Within r²SCAN+rVV10, K2Pt(111) grown on Si(100) is found to have a closest atomic contact across the interface of 2.29 Å and an interface dipole barrier of -3.06 eV.
Within r²SCAN+rVV10, Cu3NbS4(110) grown on Si(110), lattice match 3 is found to have a closest atomic contact across the interface of 2.20 Å.
Within r²SCAN+rVV10, RuAl(100) grown on B4C(010) is found to have a closest atomic contact across the interface of 1.94 Å and an interface dipole barrier of -0.43 eV.
Within r²SCAN+rVV10, Pnma Co2Si(001) on Pmc21 ScAlN2(100) [wurtzite (11-20)] is found to have a closest atomic contact across the interface of 1.82 Å and an interface dipole barrier of 0.33 eV.